{"compound": "ZrCu2Al4", "space_group": "P21/m", "method": "r2SCAN", "interband contribution to ε2 at 0.5 eV": 50, "interband contribution to ε2 at 0.75 eV": 42, "interband contribution to ε2 at 1 eV": 36, "interband contribution to ε2 at 1.25 eV": 34, "interband contribution to ε2 at 1.5 eV": 30, "interband contribution to ε2 at 2 eV": 26}
{"compound": "Ti6MnSe2", "space_group": "P-62m", "method": "r2SCAN", "interband contribution to ε2 at 0.5 eV": 61, "interband contribution to ε2 at 0.75 eV": 60, "interband contribution to ε2 at 1 eV": 38, "interband contribution to ε2 at 1.25 eV": 41, "interband contribution to ε2 at 1.5 eV": 33, "interband contribution to ε2 at 2 eV": 25}